DFT results

| crystal | space group | method | remark | result |
|---|---|---|---|---|
| PtGeS | Pca21, no. 29 | r²SCAN + SOC | The undoped crystal's own electrons and holes change the coefficient by 10 μV/K or more up to 10¹⁸ per cm³ at 900 K, and the second set's often at heavier doping and lower temperature too. Those values hang on the gap, and on giving electrons and holes the same relaxation time. r2SCAN usually makes a gap too narrow. HSE06 gives these bands a gap of 1.39 eV | undoped Seebeck coefficient (a, 600 K) -303 μV/K; undoped Seebeck coefficient (a, 900 K) -192 μV/K; undoped Seebeck coefficient (b, 600 K) -26 μV/K; undoped Seebeck coefficient (b, 900 K) -16 μV/K; undoped Seebeck coefficient (c, 600 K) -456 μV/K; undoped Seebeck coefficient (c, 900 K) -294 μV/K |
| Cd5ZnO6 | C2/m, no. 12 | r²SCAN + SOC | The undoped crystal's own electrons and holes change the coefficient by 10 μV/K or more up to 10¹⁹ per cm³ at 300 K, up to 10²⁰ at 600 K and up to 10²⁰ at 900 K, and the second set's often at heavier doping and lower temperature too. Those values, of which some even have their sign reversed, hang on the gap, and on giving electrons and holes the same relaxation time. r2SCAN usually makes a gap too narrow. HSE06 gives these bands a gap of 1.02 eV | undoped Seebeck coefficient (best conducting, 300 K) -134 μV/K; undoped Seebeck coefficient (best conducting, 600 K) -56 μV/K; undoped Seebeck coefficient (best conducting, 900 K) -38 μV/K; undoped Seebeck coefficient (second, 300 K) -183 μV/K; undoped Seebeck coefficient (second, 600 K) -79 μV/K; undoped Seebeck coefficient (second, 900 K) -58 μV/K |
| Pb3SnTe4 | P4/mmm, no. 123 | HSE06 + SOC | - | undoped Seebeck coefficient (300 K) -40 μV/K; undoped Seebeck coefficient (600 K) -32 μV/K; undoped Seebeck coefficient (900 K) -21 μV/K |
| TlBS3 | P21/c, no. 14 | r²SCAN + SOC | - | undoped Seebeck coefficient (900 K) -280 μV/K |
| BaAgSb | P63/mmc | HSE06 + SOC | - | undoped Seebeck coefficient (300 K) 206 μV/K; undoped Seebeck coefficient (600 K) 80 μV/K; undoped Seebeck coefficient (900 K) 54 μV/K |
| SrCuSbOSe2 | P21/m, no. 11 | HSE06 + SOC | - | undoped Seebeck coefficient (best conducting, 900 K) -808 μV/K; undoped Seebeck coefficient (second, 900 K) 413 μV/K; undoped Seebeck coefficient (third, 900 K) 388 μV/K |
| BaAg2SnSe3S | P1, no. 1 | r²SCAN + SOC | The undoped crystal's own electrons and holes change the coefficient by 10 μV/K or more up to 10¹⁸ per cm³ at 600 K and up to 10¹⁹ at 900 K, and the second set's often at heavier doping and lower temperature too. Those values hang on the gap, and on giving electrons and holes the same relaxation time. r2SCAN usually makes a gap too narrow. HSE06 gives these bands a gap of 0.98 eV | undoped Seebeck coefficient (third, 300 K) -204 μV/K; undoped Seebeck coefficient (third, 600 K) -110 μV/K; undoped Seebeck coefficient (third, 900 K) -58 μV/K |
| SrBiCuSe3 | P21/m | HSE06 + SOC | - | undoped Seebeck coefficient (600 K) -370 μV/K; undoped Seebeck coefficient (900 K) -241 μV/K |
| CrP2 (chromium diphosphide) | C2/m, no. 12 | HSE06 + SOC | - | undoped Seebeck coefficient (300 K) 16 μV/K; undoped Seebeck coefficient (600 K) 25 μV/K; undoped Seebeck coefficient (900 K) 28 μV/K |
| Ag2GaAlSe4 | I-4 | r²SCAN + SOC | - | undoped Seebeck coefficient (900 K) -576 μV/K |
| chalcopyrite cadmium silicon phosphide | - | r²SCAN + SOC | - | undoped Seebeck coefficient (900 K) -352 μV/K |
| Ag5BiSe4 | Immm, no. 71 | r²SCAN + SOC | The undoped crystal's own electrons and holes change the coefficient by 10 μV/K or more up to 10¹⁹ per cm³ at 300 K, up to 10²⁰ at 600 K and up to 10²⁰ at 900 K, and the second set's often at heavier doping and lower temperature too. Those values, of which some even have their sign reversed, hang on the gap, and on giving electrons and holes the same relaxation time. r2SCAN usually makes a gap too narrow. HSE06 gives these bands a gap of 0.43 eV | undoped Seebeck coefficient (a, 300 K) 20 μV/K; undoped Seebeck coefficient (a, 600 K) 13 μV/K; undoped Seebeck coefficient (a, 900 K) -1 μV/K; undoped Seebeck coefficient (b, 300 K) -118 μV/K; undoped Seebeck coefficient (b, 600 K) -50 μV/K; undoped Seebeck coefficient (b, 900 K) -52 μV/K |
| Sn3As2S6 | P-3, no. 147 | r²SCAN + SOC | The undoped crystal's own electrons and holes change the coefficient by 10 μV/K or more up to 10¹⁸ per cm³ at 600 K and up to 10¹⁹ at 900 K, and the second set's often at heavier doping and lower temperature too. Those values hang on the gap, and on giving electrons and holes the same relaxation time. r2SCAN usually makes a gap too narrow. HSE06 gives these bands a gap of 0.76 eV | undoped Seebeck coefficient (a, 300 K) 302 μV/K; undoped Seebeck coefficient (a, 600 K) 144 μV/K; undoped Seebeck coefficient (a, 900 K) 90 μV/K; undoped Seebeck coefficient (c, 300 K) 146 μV/K; undoped Seebeck coefficient (c, 600 K) 80 μV/K; undoped Seebeck coefficient (c, 900 K) 52 μV/K |
| As2Te2S | R-3m, no. 166 | HSE06 + SOC | - | undoped Seebeck coefficient (a, 600 K) -324 μV/K; undoped Seebeck coefficient (a, 900 K) -191 μV/K; undoped Seebeck coefficient (c, 600 K) 376 μV/K; undoped Seebeck coefficient (c, 900 K) 240 μV/K |
| Ag2HgSiS4 | I-42m, no. 121 | HSE06 + SOC | - | undoped Seebeck coefficient (a, 900 K) -541 μV/K; undoped Seebeck coefficient (c, 900 K) -801 μV/K |
| Ti2Pt2InBi | I-42d, no. 122 | r²SCAN + SOC | The undoped crystal's own electrons and holes change the coefficient by 10 μV/K or more up to 10¹⁸ per cm³ at 600 K and up to 10¹⁹ at 900 K, and the second set's often at heavier doping and lower temperature too. Those values hang on the gap, and on giving electrons and holes the same relaxation time | undoped Seebeck coefficient (600 K) 219 μV/K; undoped Seebeck coefficient (900 K) 191 μV/K |
| BaSrMgAsP | Cmc21, no. 36 | r²SCAN + SOC | - | undoped Seebeck coefficient (600 K) -398 μV/K; undoped Seebeck coefficient (900 K) -301 μV/K |
| Ag3SnP7 | P21/m, no. 11 | HSE06 + SOC | - | undoped Seebeck coefficient (best conducting, 600 K) 195 μV/K; undoped Seebeck coefficient (best conducting, 900 K) 160 μV/K; undoped Seebeck coefficient (second, 600 K) -768 μV/K; undoped Seebeck coefficient (second, 900 K) -495 μV/K; undoped Seebeck coefficient (third, 600 K) -110 μV/K; undoped Seebeck coefficient (third, 900 K) -120 μV/K |
| ZrGeTe3Se | Cmc21, no. 36 | r²SCAN + SOC | The undoped crystal's own electrons and holes change the coefficient by 10 μV/K or more up to 10¹⁸ per cm³ at 600 K and up to 10¹⁹ at 900 K, and the second set's often at heavier doping and lower temperature too. Those values hang on the gap, and on giving electrons and holes the same relaxation time. r2SCAN usually makes a gap too narrow. HSE06 gives these bands a gap of 0.84 eV | undoped Seebeck coefficient (c, 300 K) 85 μV/K; undoped Seebeck coefficient (c, 600 K) 58 μV/K; undoped Seebeck coefficient (c, 900 K) 41 μV/K |
| DyRh3C | Pm-3m, no. 221 | r²SCAN + SOC | The undoped crystal's own electrons and holes change the coefficient by 10 μV/K or more up to 10²⁰ per cm³ at 300 K, up to 10²⁰ at 600 K and up to 10²¹ at 900 K, and the second set's often at heavier doping and lower temperature too. Those values, of which some even have their sign reversed, hang on the overlap, and on giving electrons and holes the same relaxation time. r2SCAN can close a real gap. In the DFT code and without spin-orbit coupling, HSE06 gives these bands no gap | undoped Seebeck coefficient (300 K) -10 μV/K; undoped Seebeck coefficient (600 K) -12 μV/K; undoped Seebeck coefficient (900 K) -7 μV/K |
| Ca5Ga2Sb6 | Pbam | HSE06 + SOC | - | undoped Seebeck coefficient (300 K) -101 μV/K; undoped Seebeck coefficient (600 K) -57 μV/K; undoped Seebeck coefficient (900 K) -34 μV/K |
| Li2BaCd2Ge2 | R-3m | r²SCAN + SOC | The undoped crystal's own electrons and holes change the coefficient by 10 μV/K or more up to 10²¹ per cm³ at 300 K, up to 10²¹ at 600 K and up to 10²¹ at 900 K, and the second set's often at heavier doping and lower temperature too. Those values, of which some even have their sign reversed, hang on the overlap, and on giving electrons and holes the same relaxation time. r2SCAN can close a real gap. HSE06 gives these bands no gap | undoped Seebeck coefficient (300 K) -9 μV/K; undoped Seebeck coefficient (600 K) -15 μV/K; undoped Seebeck coefficient (900 K) -15 μV/K |
| Bi2Se2S | Immm, no. 71 | r²SCAN + SOC | The undoped crystal's own electrons and holes change the coefficient by 10 μV/K or more up to 10¹⁹ per cm³ at 300 K, up to 10²⁰ at 600 K and up to 10²⁰ at 900 K, and the second set's often at heavier doping and lower temperature too. Those values, of which some even have their sign reversed, hang on the gap, and on giving electrons and holes the same relaxation time. r2SCAN usually makes a gap too narrow. HSE06 gives these bands a gap of 0.10 eV | undoped Seebeck coefficient (300 K) -9 μV/K; undoped Seebeck coefficient (600 K) -32 μV/K; undoped Seebeck coefficient (900 K) -71 μV/K |
| W3MoTe2Se6 | P-6m2, no. 187 | HSE06 + SOC | - | undoped Seebeck coefficient (600 K) -346 μV/K; undoped Seebeck coefficient (900 K) -305 μV/K |